Calculations on C2GeNb4S in P-6m2 with r2SCAN meta-GGA yield an electric field gradient Vzz at Ge of -12.6 ×10²¹ V/m², an EFG asymmetry parameter η at the Ge site of 0.00, an absolute value of the nuclear quadrupole coupling constant of germanium of 59.9 MHz, a frequency of the uppermost Ge NQR line of 9.98 MHz, an electric field gradient Vzz at C of 0.31 ×10²¹ V/m² and an EFG asymmetry parameter η at the C site of 0.00.
Calculations on Ag3TeSe2 in C2/m with r2SCAN+rVV10 yield an electric field gradient Vzz at Te of 57.6 ×10²¹ V/m² and an EFG asymmetry parameter η at the Te site of 0.03.
With r2SCAN meta-GGA, we obtain for ZrRh5In4 in P4/mmm an electric field gradient Vzz at Zr of 2.75 ×10²¹ V/m², an EFG asymmetry parameter η at the Zr site of 0.00, an absolute value of the nuclear quadrupole coupling constant of zirconium of 11.7 MHz and a frequency of the uppermost Zr NQR line of 3.52 MHz.
With r2SCAN+rVV10, we obtain for Cl2Cs2I2Pd in Pmm2 an electric field gradient Vzz at I of 62.0 ×10²¹ V/m², an EFG asymmetry parameter η at the I site of 0.14, an absolute value of the nuclear quadrupole coupling constant of iodine of 1032 MHz, a frequency of the uppermost I NQR line of 308 MHz, an electric field gradient Vzz at Cl of 15.3 ×10²¹ V/m² and an EFG asymmetry parameter η at the Cl site of 0.22.